| Compound | Symmetry | Functional | Result |
|---|---|---|---|
| Hf2TiZnN | P4/mmm | DFT-r2SCAN | E_above_hull 102 meV per atom; atomization energy per atom 5.62 eV per atom; D(E$_{F}$) 0.47 per eV per atom; band-structure Sommerfeld coefficient γ$_{band}$ 5.55 mJ/(mol K²); ρ 10.25 g/cm3; formation energy per atom including spin-orbit coupling -0.885 eV per atom |
| monoclinic Y$_{3}$Pt$_{4}$In$_{7}$ | C2/m, No. 12 | DFT-r2SCAN | E_above_hull 57 meV per atom; atomization energy per atom 4.53 eV per atom; D(E$_{F}$) 0.37 per eV per atom; band-structure Sommerfeld coefficient γ$_{band}$ 12.0 mJ/(mol K²); ρ 10.06 g/cm3; formation energy per atom including spin-orbit coupling -0.810 eV per atom |
| orthorhombic Sr$_{3}$Au$_{2}$Al$_{3}$ | Cmcm, No. 63 | DFT-r2SCAN | E_above_hull 39 meV per atom; atomization energy per atom 3.42 eV per atom; D(E$_{F}$) 0.61 per eV per atom; band-structure Sommerfeld coefficient γ$_{band}$ 11.44 mJ/(mol K²); ρ 5.72 g/cm3; formation energy per atom including spin-orbit coupling -0.561 eV per atom |
| CoNi2Pd3 | Pmmn | DFT-r2SCAN | E_above_hull 91 meV per atom; atomization energy per atom 4.32 eV per atom; D(E$_{F}$) 0.68 per eV per atom; band-structure Sommerfeld coefficient γ$_{band}$ 9.60 mJ/(mol K²); ρ 10.41 g/cm3 |